Computed values

| Crystal | Symmetry | Case | Method | Remark | Result |
|---|---|---|---|---|---|
| Au3Pd6Sb | #11 | - | DFT-r2SCAN | - | resistivity × MFP, worst axis 21.3 ×10⁻¹⁶ Ω m² |
| GdUH2I4 | P-6m2 | - | r²SCAN+rVV10 | - | number of electrons in occupied 5d states per Gd atom 2.0; number of electrons in occupied 4f states per Gd atom 7.1; barycentre of the filled part of the Gd 4f band referenced to the valence band edge E_v -6.41 eV; number of electrons in occupied 6d states per U atom 2.2; number of electrons in occupied 5f states per U atom 3.2; barycentre of the filled part of the U 5f band referenced to the valence band edge E_v -0.47 eV |
| PdHfAs2 | #129 | - | DFT-r2SCAN | - | reflectance at 450 nm 52 %; reflectance at 550 nm 53 %; reflectance at 633 nm 62 %; reflectance at 650 nm 64 % |
| CuNi3 | #166 | - | DFT-r2SCAN | - | volume per atom 10.7 Å^3/atom |
| NaLiMgS2 | P3m1 | - | PET-OMat-S (machine-learned potential) | - | lowest zone-center optical phonon frequency (negative if imaginary) 112.4 1/cm |
| Al2CS | #115 | p-type carriers | r²SCAN + spin-orbit coupling | The undoped crystal's own electrons and holes change the coefficient by 10 μV/K or more up to 10¹⁸ per cm³ at 900 K, and the second set's often at heavier doping and lower temperature too. Those values hang on the gap, and on giving electrons and holes the same relaxation time. r2SCAN usually makes a gap too narrow. HSE06 gives these bands a gap of 1.18 eV | Seebeck coefficient (1e+18 cm⁻³ doping, 600 K) 642 uV/K; Seebeck coefficient (1e+19 cm⁻³ doping, 600 K) 448 uV/K; Seebeck coefficient (1e+20 cm⁻³ doping, 600 K) 279 uV/K; Seebeck coefficient (1e+21 cm⁻³ doping, 600 K) 180 uV/K |
| Y2BaSe4 | #62 | - | r²SCAN+rVV10 | - | u_rms(Se) along a at 298 K 0.096 Å; rms displacement of Se along the b axis at 298 K 0.089 Å; 298 K rms displacement ⟨u_c²⟩^(1/2) of selenium atoms 0.096 Å |
| Ga6Mn2Ti3 | #59 | - | DFT-r2SCAN | - | number of electrons in occupied 3d states per Ti atom 3.0; Ti 3d-band center vs. E_F (occupied states) -1.64 eV; number of electrons in occupied 3d states per Mn atom 5.7; Mn 3d-band center vs. E_F (occupied states) -2.63 eV; number of electrons in occupied 4s states per Ga atom 1.1; Ga 4s-band center vs. E_F (occupied states) -6.73 eV |
| PaOTeI | R3m | - | DFT-HSE06 | - | calculated band gap 0.77 eV |
| ordered Ge0.5Si0.5O2 | #109 | +3% (001) biaxial strain | QSGW | - | calculated band gap 6.81 eV |
| Pd5TiSi | #123 | neutral antisite Ti on the Pd sublattice (Ti_Pd) (12-fold site), supercell of 28 atoms | r²SCAN+SOC | - | DOS near E_F (about ±0.4 eV) 0.456 states/eV per atom |
| VZnAl2 | P4/mmm | - | DFT-r2SCAN | - | volume-normalized absorption cross section of a small nanosphere in water (400–700 nm) 12 μm²/μm³; volume-normalized absorption cross section of a small nanosphere in water (700–1350 nm) 5.2 μm²/μm³ |
| MoTeS on PtSeTe | - | - | r²SCAN+rVV10 | unreliable, as it has next to no gap | interlayer binding energy 16.7 meV Å⁻²; interlayer distance 3.49 Å; interface dipole energy 0.259 eV |
| CdP4 | P21/c | - | DFT-r2SCAN | - | EFG V_zz (Cd) 11.9 ×10²¹ V/m²; asymmetry parameter of the electric field gradient at Cd 0.61 |
| Ag3Au4Al | P4/mmm | - | DFT-r2SCAN | - | Bader partial charge averaged over Ag sites 0.21 e; Bader partial charge averaged over Au sites -0.66 e; Bader partial charge averaged over Al sites 2.00 e |
| Mg2VI6 | P-31m | - | HSE06+D3 | - | a 7.151 Å; lattice parameter c 7.030 Å; density 4.592 g cm⁻³; average distance from each atom to its closest neighbor 2.871 Å; mean interlayer d-spacing 7.030 Å |